[optB88-vdW] La2S5Zr (space group Pnma, orthorhombic): volume of the conventional unit cell (Z = 4) = 705.3 Å³, volume per atom = 22.04 Å³
[GGA-PBEsol] Na2O4Se (space group Cmcm, orthorhombic): cell volume = 391.6 Å³, number of atoms in the cell = 28
[r²SCAN] Nb5O7 (space group Cmmm, orthorhombic): volume of the unit cell (24 atoms) = 293.5 Å³, volume per atom = 12.23 Å³
[optPBE-vdW] C7Ge2Si3 (space group Amm2, orthorhombic): volume of the conventional unit cell (Z = 2) = 340.0 Å³
[GGA-PBEsol] CoOPdSe (space group R3m, rhombohedral): volume of the conventional unit cell (hexagonal axes) = 164.7 Å³, number of atoms in the cell = 12
[r²SCAN+U+rVV10] I2Mn (space group Pnnm, orthorhombic): cell volume (6 atoms) = 201.3 Å³
[r²SCAN] InNiO6Rh2 (space group R3, rhombohedral): unit cell volume (hexagonal axes) = 325.5 Å³, number of atoms in the cell = 30, volume per atom = 10.85 Å³
[vdW-DF2] IrOSr6 (space group P-31m, trigonal): cell volume V = 316.6 Å³, number of atoms in the cell = 8
[r²SCAN] La4Cu3Si (space group Pmm2): conventional cell volume = 203.8 Å³, number of formula units Z = 1
[GGA-PBEsol] Hf4Ru5Sn (space group P4/mmm, tetragonal): unit cell volume = 164.5 Å³, number of formula units Z = 1
[PET-OMat-S (machine-learned potential)] GeIn2S (space group R-3m, rhombohedral): cell volume (hexagonal axes) = 281.7 Å³, number of atoms in the cell = 12, volume per atom = 23.48 Å³
[r²SCAN] rock-salt LaS (space group Fm-3m): volume of the conventional unit cell = 204.2 Å³, number of formula units Z = 4